With r²SCAN, we obtain for Co3Ta3C (Fd-3m, cubic) a unit-cell volume of 1449 Å³, a number of atoms in the cell of 112 and a volume per atom of 12.94 Å³.
With r²SCAN, we obtain for Ga2ZnPdSr (I-4m2, tetragonal) a cell volume V of 201.9 Å³, a number of atoms in the cell of 10 and a volume per atom of 20.19 Å³.
Calculations on Sr2Mn3F10 (C2/m) with PBE+U yield a unit-cell volume of 866.4 Å³ and a number of atoms in the cell of 60.
With MACE-MPA-0 (machine-learned potential), we obtain for ScInAlN3 (P3m1) a volume of the unit cell of 263.4 Å³ and a number of formula units Z of 4.
Calculations on CsScS2 (R-3m) with PBEsol yield a conventional cell volume (hexagonal axes, 12 atoms) of 299.4 Å³ and a volume per atom of 24.95 Å³.
Calculations on AlRuZrMg (F-43m, cubic) with PBEsol yield a unit-cell volume of 268.3 Å³ and a number of atoms in the cell of 16.
With r²SCAN+rVV10, we obtain for BiInS2 (P21/m) a unit-cell volume (8 atoms) of 211.1 Å³.
Calculations on Ga3PAs2 (P3m1) with GFN1-xTB (tight binding) yield a unit cell volume (Z = 1) of 140.8 Å³ and a volume per atom of 23.47 Å³.
Calculations on SrTiO3 (R-3) with PBEsol yield a cell volume (hexagonal axes, 30 atoms) of 389.9 Å³.
With r²SCAN, we obtain for Pd6LaCa (P4/mmm, tetragonal) a unit cell volume of 285.6 Å³, a number of atoms in the cell of 16 and a volume per atom of 17.85 Å³.
With HISS, we obtain for ZnCo (Pm-3m, cubic) (remark: doubtful) a volume of the conventional unit cell (Z = 1) of 27.39 Å³ and a volume per atom of 13.69 Å³.
With PBEsol, we obtain for Cs2CdTe2 (Ibam) a volume of the unit cell of 882.1 Å³, a number of formula units Z of 4 and a volume per atom of 44.10 Å³.